Simulation summary

Compound & Space group & Functional & Result \\
\hline
trigonal CsZr$_{6}$B$_{3}$Te$_{6}$ & P$\bar{3}$1m, no. 162 & r²SCAN+rVV10 & cell volume (Z = 1) 443.2 Å³ \\
rhombohedral lanthanum yttrium boride (La$_{2}$YB$_{6}$) & R$\bar{3}$m, no. 166 & PET-OMat-S (machine-learned potential) & unit cell volume (hexagonal axes, Z = 3) 357.4 Å³ \\
K2NaAlF6 & Fm-3m & r²SCAN & conventional cell volume 528.4 Å³; number of atoms in the cell 40 \\
cubic SiS$_{2}$ (silicon(IV) sulfide) & Pa$\bar{3}$, no. 205 & PBEsol & unit cell volume 184.4 Å³; number of formula units Z 4 \\
cubic Al$_{4}$SbAs$_{3}$ & P$\bar{4}$3m, no. 215 & LAK & unit cell volume 202.0 Å³; number of formula units Z 1 \\
orthorhombic LaAuCu$_{2}$ intermetallic & Cmcm, no. 63 & PET-MAD-S 1.6 (machine-learned potential) & volume of the conventional unit cell 306.4 Å³; number of atoms in the cell 16 \\
trigonal barium indium molybdenum oxide (Ba$_{3}$In$_{2}$MoO$_{9}$) & P$\bar{3}$m1, no. 164 & r²SCAN & unit cell volume (15 atoms) 216.3 Å³ \\
tetragonal Sr$_{2}$IrO$_{4}$ (distrontium iridium tetroxide) & I4/mmm, no. 139 & r²SCAN & unit cell volume 193.8 Å³; number of atoms in the cell 14; volume per atom 13.85 Å³ \\